First-principles data

r²SCAN+rVV10 predicts that AgBi5Se8 [F-43m] (at 300 K) has a frequency below which heat is carried (50%) of 18 cm-1 and a frequency below which heat is carried (90%) of 72 cm-1.
r²SCAN+rVV10 predicts that a random alloy of SnTe₁₋ₓAsₓ (x = 0.5) [Fm-3m, No. 225] has a volume of 27.5 Å³/atom.
r²SCAN+U gives LiPuBr3 [P21/m] a site moments (Pu) of 5.58 μB.
r²SCAN+U predicts that BiMn₂OsO₈ [Cmmm, No. 65] has a mean Bader basin volume (Bi) of 13.9 Å³, a mean Bader basin volume (Mn) of 8.2 Å³, a mean Bader basin volume (Os) of 10.2 Å³ and a mean Bader basin volume (O) of 12.1 Å³.
r2SCAN meta-GGA predicts that NbPd₂Pt₅ [I4/mmm, No. 139] has a bulk modulus of 237 GPa.
HSE06 hybrid DFT predicts that chlorine at the oxygen position (Cl_O) in Bi₂GeO₅ [Cmc2₁, No. 36] (8b site (0.1, 0.17, 0.41)) has a transition level above valence band (+1/-1) of 2.73 eV and a transition level below conduction band (+1/-1) of 1.06 eV.
GGA-PBEsol gives Cd₂Hg₄Se₃S₃ [P1, No. 1] a shear modulus (Hill average) of 14.95 GPa, a Young's modulus (Hill average) of 41.16 GPa, a highest zone-centre vibration of the computed cell of 275.1 cm⁻¹, an energy of mixing from CdHg2S3 and CdHg2Se3 in the Cmc21 structure of -0.748 meV/atom, a Poisson's ratio (Hill average) of 0.376 and a longitudinal speed of sound in a polycrystal of 3.278 km/s.
r2SCAN meta-GGA predicts that the (041) surface of TlCuTiS3 [Cmcm] has a surface energy of 0.32 J/m2.
r2SCAN meta-GGA gives PtGaTaO6 [P42nm] a field gradient Vzz (Ga) of 1.96 ×10²¹ V/m², a field gradient's asymmetry (Ga) of 0.65, a quadrupole coupling size (Ga) of 8.10 MHz, a highest NQR line (Ga) of 4.33 MHz, a field gradient Vzz (Ta) of -14.4 ×10²¹ V/m² and a field gradient's asymmetry (Ta) of 0.71.
MGGAC predicts that CeTi2O6 [P-31m] has a hole mass (harmonic mean over directions) of 2.915 m_e.
r2SCAN meta-GGA gives MgCrAu₆ [P4/mmm, No. 123] an electrons per atom (filled shells, Cr 3d) of 5.0, a band centre from the Fermi level (filled shells, Cr 3d) of -1.48 eV, an electrons per atom (filled shells, Au 5d) of 9.8 and a band centre from the Fermi level (filled shells, Au 5d) of -4.76 eV.
the Boltzmann equation for a metal (on r²SCAN's electron-phonon coupling, with PBEsol's spin-orbit correction) predicts that Zr₅Sb₃O [P6₃/mcm, No. 193] has a mean free path of electrons at 300 K in r2SCAN, with any correction for spin-orbit coupling of 3.0 nm, a phonon-limited resistivity at 300 K of 116.39 μΩ cm, a resistivity at 300 K of a square wire 8 nm wide in r2SCAN, with any correction for spin-orbit coupling of 71.3 μΩ cm, a Drude lifetime of the electrons at 300 K in r2SCAN, with any correction for spin-orbit coupling of 8.3 fs, a ratio of the highest to the lowest resistivity by direction in r2SCAN, with any correction for spin-orbit coupling of 3.39 and a phonon-limited resistivity at 300 K along the best direction in r2SCAN, with any correction for spin-orbit coupling of 61.69 μΩ cm.
HSE06 + spin-orbit coupling gives holes in skutterudite cobalt triarsenide a Seebeck coefficient at 300 K (doping 1e+18 per cm³) of 228 μV/K, a Seebeck coefficient at 300 K (doping 1e+19 per cm³) of 83 μV/K and a Seebeck coefficient at 300 K (doping 1e+20 per cm³) of 25 μV/K.
r2SCAN meta-GGA gives Th2RuB10 [Pbam] a states at the Fermi level per eV per atom of its element (Th 6d) of 0.30, a states at the Fermi level per eV per atom of its element (Th 5f) of 0.25, a states at the Fermi level per eV per atom of its element (Ru 4d) of 0.46 and a states at the Fermi level per eV per atom of its element (B 2p) of 0.084.
r²SCAN+U gives Cs2NaUBr6 [Fm-3m] an energy above hull of 2 meV/atom and a density of 4.33 g/cm³.
r²SCAN+rVV10 predicts that Ba₂PdBi₂ [C2/m, No. 12] has a colour CIELAB (L*) of 70, a colour CIELAB (a*) of -2, a colour CIELAB (b*) of 0.00 and a colour CIELAB (C*) of 2.
r²SCAN+rVV10 gives CaLaY₂Te₄ [P4/mmm, No. 123] a density of 5.84 g/cm³, an energy above competing phases of 56 meV/atom, a cohesive energy of 4.82 eV/atom and a states at Fermi level of 0.49 per eV per atom.
r2SCAN meta-GGA predicts that Al–Si–La–O glass (17.2 at.% Al, 12.7 at.% Si, 7.5 at.% La and 62.5 at.% O) (remark: a learned potential made the glass) has a formation energy of -3.194 eV/atom.
r²SCAN+rVV10 predicts that In–Zn–W–O glass (23.4 at.% In, 9.2 at.% Zn, 5.8 at.% W and 61.6 at.% O) (remark: a learned potential made the glass) has a Cahill-Pohl minimum thermal conductivity at 300 K of 0.85 W/(m K), a Cahill-Pohl minimum thermal conductivity at high temperature of 0.93 W/(m K), a longitudinal speed of sound of 4.63 km/s and a transverse speed of sound of 2.29 km/s.
r2SCAN meta-GGA predicts that Na4MgNp3N8 [R-3m] has an energy of formation of -0.97 eV/atom.
r2SCAN meta-GGA gives ZrTi₂Ni₂Pd₂As₄ [Pm, No. 6] a states at the Fermi level per eV per atom of its element (Zr 4d) of 0.20, a states at the Fermi level per eV per atom of its element (Ti 3d) of 0.42, a states at the Fermi level per eV per atom of its element (Ni 3d) of 0.18, a states at the Fermi level per eV per atom of its element (Pd 4d) of 0.070, a states at the Fermi level per eV per atom of its element (As 4s) of 0.005 and a states at the Fermi level per eV per atom of its element (As 4p) of 0.070.
r2SCAN meta-GGA predicts that a Sc₂GeN(10-11) slab [P6₃/mmc, No. 194] has a surface energy of 1.50 J/m2.
r²SCAN+rVV10 predicts that Sr₂GeO₄ (strontium orthogermanate) [P2₁/m, No. 11] has an energy of formation of -2.73 eV/atom.
r2SCAN meta-GGA predicts that V₆Si₅ [Ibam, No. 72] has an elastic constant (C11) of 343 GPa, an elastic constant (C12) of 118 GPa, an elastic constant (C13) of 78.5 GPa, an elastic constant (C22) of 379 GPa, an elastic constant (C23) of 64.1 GPa and an elastic constant (C33) of 364 GPa.